Calculated properties

A (001)-oriented surface of V₂S₃ (P1̄) (half a layer of S termination above V, 2 S, 2 V, 2 S, V, 2 S and V) was studied in r²SCAN, where its surface energy σ equals 0.66 J/m^2.

KAgO₂ (Pmmm) was studied in PET-MAD-S 1.6 (machine-learned potential), where its mean atomic volume equals 15.5 A^3/atom.

Within r²SCAN+rVV10, ordered CsI₀.₃₇₅Br₀.₆₂₅ (R3̄m) is found to have a 5p orbital population per Cs atom (occupied states) of 6.0, an occupied Cs 5p band center relative to the valence band maximum of -6.69 eV, a 5p orbital population per I atom (occupied states) of 5.8, an occupied I 5p band center relative to the valence band maximum of -0.21 eV, a 4p orbital population per Br atom (occupied states) of 5.8 and an occupied Br 4p band center relative to the valence band maximum of -0.69 eV.

C₉H₁₁Cl₂NO₂ (C2/m) was studied in r²SCAN+rVV10, where its modulus of elasticity in shear equals 6.2 GPa, its E-modulus equals 15.8 GPa, its negative ratio of transverse to axial strain equals 0.28, its volumetric mass density equals 1.69 g/cm³, its bulk modulus under hydrostatic loading equals 10.8 GPa and its elastic anisotropy index Aᵁ equals 3.7.